Calculated properties

Compound & Space group & measured & Method & Remark & Result \\
\hline
HfTaNbRu3 & P4mm & - & PBEsol+DMFT & - & Sommerfeld coefficient γ 14.700 mJ/(mol K²) \\
BeCd2S2Se & I-4m2 & - & PET-OMAD-S (machine-learned potential) & - & minimum optical phonon frequency ω_min at the Γ point (imaginary modes negative) 36.52 1/cm; average linear thermal expansion coefficient at 300 K 5.450 10⁻⁶/K; average Grüneisen parameter at 300 K 0.621; C_P(T = 300 K) 134.76 J/(mol K); S(298.15 K) 193.50 J/(mol K) \\
neodymium diselenide (NdSe2) & P2_1/c & - & r²SCAN+rVV10 & - & lattice vibrational entropy at 50 K 14.7 J/(mol K); lattice vibrational entropy at 100 K 45.0 J/(mol K); lattice vibrational entropy at 200 K 89.1 J/(mol K); lattice vibrational entropy at 298 K 117.6 J/(mol K); lattice vibrational entropy at 600 K 168.9 J/(mol K); lattice vibrational entropy at 1000 K 207.0 J/(mol K) \\
Ti2Mo2C3 & C2/m & - & r2SCAN & - & distance to the convex hull 127 meV atom⁻¹; cohesion energy 6.74 eV atom⁻¹; DOS(E_F) 0.45 per eV per atom; γ_bare 7.49 mJ/(mol K²); mass per unit volume 6.70 g/cm^3 \\
amorphous Si62B38 oxynitride with 30% N & - & - & r²SCAN+rVV10 & a learned potential made the glass; the cells have voids & vibrational entropy at 300 K 1.43 k_B per atom; zero-point energy per atom 117 meV atom⁻¹ \\
ordered SnSe1.5S0.5 & Pm & - & r²SCAN+rVV10 & - & isochoric heat capacity C_V at T = 50 K 24.0 J/(mol K); isochoric heat capacity C_V at T = 100 K 49.8 J/(mol K); isochoric heat capacity C_V at T = 200 K 66.6 J/(mol K); isochoric heat capacity C_V at T = 298 K 70.8 J/(mol K); isochoric heat capacity C_V at T = 600 K 73.8 J/(mol K); isochoric heat capacity C_V at T = 1000 K 74.4 J/(mol K) \\
Ti3Nb2In2 & C2/m & - & r2SCAN & - & distance to the convex hull 51 meV atom⁻¹; cohesion energy 4.68 eV atom⁻¹; DOS(E_F) 0.59 per eV per atom; γ_bare 9.73 mJ/(mol K²); mass per unit volume 7.16 g/cm^3 \\
Tl2Cu2NpS4 & C2/m & - & r2SCAN & - & lattice vibrational entropy at 50 K 77.4 J/(mol K); lattice vibrational entropy at 100 K 163.8 J/(mol K); lattice vibrational entropy at 200 K 288.9 J/(mol K); lattice vibrational entropy at 298 K 371.7 J/(mol K); lattice vibrational entropy at 600 K 523.8 J/(mol K); lattice vibrational entropy at 1000 K 638.1 J/(mol K) \\
NaSrCd2F8 & Pmmm & - & r2SCAN & - & distance to the convex hull 60 meV atom⁻¹; cohesion energy 3.75 eV atom⁻¹; DOS(E_F) 0.58 per eV per atom; γ_bare 16.4 mJ/(mol K²); mass per unit volume 4.91 g/cm^3 \\
Mg2Ru5GaP2 & P4/mbm & - & r2SCAN & - & distance to the convex hull 0.0 meV atom⁻¹; cohesion energy 4.94 eV atom⁻¹; DOS(E_F) 0.55 per eV per atom; γ_bare 12.9 mJ/(mol K²); mass per unit volume 7.99 g/cm^3 \\
MgHfAgAu & F-43m & - & r2SCAN & - & distance to the convex hull 47 meV atom⁻¹; cohesion energy 3.94 eV atom⁻¹; DOS(E_F) 0.43 per eV per atom; γ_bare 4.04 mJ/(mol K²); mass per unit volume 11.46 g/cm^3; formation energy with SOC -0.370 eV atom⁻¹ \\
Ac3Mg2TcO9 & P-3m1 & - & r2SCAN & - & distance to the convex hull 0.0 meV atom⁻¹; cohesion energy 6.11 eV atom⁻¹; DOS(E_F) 0.31 per eV per atom; γ_bare 11.1 mJ/(mol K²); mass per unit volume 8.42 g/cm^3; formation energy with SOC -3.054 eV atom⁻¹ \\
Sc3Au2Zn4 & C2/m & - & r2SCAN & - & distance to the convex hull 2 meV atom⁻¹; cohesion energy 3.34 eV atom⁻¹; DOS(E_F) 0.47 per eV per atom; γ_bare 9.99 mJ/(mol K²); mass per unit volume 8.30 g/cm^3; formation energy with SOC -0.600 eV atom⁻¹ \\
Co2TaIn & Fm-3m & - & r2SCAN & - & distance to the convex hull 0.0 meV atom⁻¹; cohesion energy 5.10 eV atom⁻¹; DOS(E_F) 0.19 per eV per atom; γ_bare 1.84 mJ/(mol K²); mass per unit volume 11.97 g/cm^3; formation energy with SOC -0.145 eV atom⁻¹ \\
Nb5Si3P & P63/mcm & - & r2SCAN & - & distance to the convex hull 100 meV atom⁻¹; cohesion energy 6.20 eV atom⁻¹; DOS(E_F) 0.57 per eV per atom; γ_bare 12.15 mJ/(mol K²); mass per unit volume 6.86 g/cm^3 \\
FeIr3 & Pm-3m & - & PBEsol+DMFT & not the ground state & Sommerfeld coefficient γ 14.612 mJ/(mol K²) \\
Co4NiVS8 & R3m & - & PBEsol+DMFT & - & Sommerfeld coefficient γ 39.03 mJ/(mol K²) \\
BaAg7Zn5 & Imm2 & - & r2SCAN & - & distance to the convex hull 39 meV atom⁻¹; cohesion energy 2.37 eV atom⁻¹; DOS(E_F) 0.34 per eV per atom; γ_bare 10.4 mJ/(mol K²); mass per unit volume 8.57 g/cm^3 \\
Mg4Pt2Ga3 & C2/m & - & r2SCAN & - & distance to the convex hull 68 meV atom⁻¹; cohesion energy 3.54 eV atom⁻¹; DOS(E_F) 0.25 per eV per atom; γ_bare 5.31 mJ/(mol K²); mass per unit volume 7.23 g/cm^3; formation energy with SOC -0.556 eV atom⁻¹ \\
Sr2AlO4 & I4/mmm & - & r2SCAN & - & distance to the convex hull 60 meV atom⁻¹; cohesion energy 5.56 eV atom⁻¹; DOS(E_F) 0.32 per eV per atom; γ_bare 5.32 mJ/(mol K²); mass per unit volume 4.91 g/cm^3 \\
Mg2In & Pnma & - & r2SCAN & - & distance to the convex hull 11 meV atom⁻¹; cohesion energy 2.06 eV atom⁻¹; DOS(E_F) 0.36 per eV per atom; γ_bare 2.58 mJ/(mol K²); mass per unit volume 4.02 g/cm^3 \\
ordered Ga0.2Al0.8P & I-4m2 & - & r2SCAN & - & minimum optical phonon frequency ω_min at the Γ point (imaginary modes negative) 90.49 1/cm; average linear thermal expansion coefficient at 300 K 3.190 10⁻⁶/K; average Grüneisen parameter at 300 K 0.513; C_P(T = 300 K) 41.42 J/(mol K); S(298.15 K) 43.84 J/(mol K) \\
MgRh4Al3 & P4/mmm & - & PBEsol+DMFT & - & Sommerfeld coefficient γ 3.360 mJ/(mol K²) \\
Y2CoCu & P4/mmm & - & PBEsol+DMFT & not the ground state & Sommerfeld coefficient γ 16.644 mJ/(mol K²) \\
HfPd8 & I4/mmm & - & PBEsol+DMFT & - & Sommerfeld coefficient γ 14.310 mJ/(mol K²) \\
high-temperature clinoenstatite (magnesium metasilicate) (MgSiO3) & - & MgSiO3 (enstatite (orthorhombic), Pbca): standard entropy = 66.17 J/(mol K) (298.15 K) & r²SCAN, harmonic & - & first phonon band gap edge ratio from r2SCAN (upper/lower, 1 when there is no gap) 1.02; zero-point energy (ZPE) calculated with r2SCAN 92.5 meV atom⁻¹; phonon entropy at 298 K calculated with r2SCAN 67.0 J/(mol K) \\
YMn2O5 & Pbam & - & r²SCAN+U & - & average atomic volume at 300 K 11.08 Å³/atom; theoretical density at a temperature of 300 K 5.22 g/cm^3; B_static 169 GPa; volumetric elastic modulus at 0 K 165 GPa; volumetric elastic modulus at 300 K 163 GPa; constant-pressure heat capacity at 300 K 148.8 J/(mol K) \\
Ni2IO6 & C2 & - & r²SCAN+U, quasi-harmonic to first order, at constant pressure, with the electrons' part, if any & - & C_p(300 K) from r2SCAN+U 164.7 J/(mol K) \\
ordered MgSn0.5Ge0.5P2 & I-4 & - & PBEsol & - & orientationally averaged electronic relative permittivity ε_r,∞ 9.556; average linear thermal expansion coefficient at 300 K 3.283 10⁻⁶/K; average Grüneisen parameter at 300 K 0.407; C_P(T = 300 K) 88.12 J/(mol K); S(298.15 K) 110.52 J/(mol K); mean long-wavelength refractive index 3.091 \\
ordered Sr0.5Ca0.5PbO3 & R3 & - & a learned potential, harmonic, on a structure that the potential relaxed and DFT didn't & - & MLIP ratio of the top to the bottom of the first phonon gap (1 if gapless) 1.04; vibrational zero-point energy calculated with a machine learning force field 55.8 meV atom⁻¹; vibrational entropy at 298 K by a learned potential 115.5 J/(mol K) \\
MgCoGe & P4/nmm & - & PBEsol+DMFT & - & Sommerfeld coefficient γ 5.181 mJ/(mol K²) \\
Ti3VMo & P2_1/m & - & r²SCAN+DMFT at 600 K with a fixed double counting & - & percentage of magnetic-ion-derived states at the poorer edge of the DMFT gap E_g, reported as 0 if E_g is zero or set by a wide band 0.00 %; electronic heat capacity coefficient by DMFT 19.65 mJ/(mol K²) \\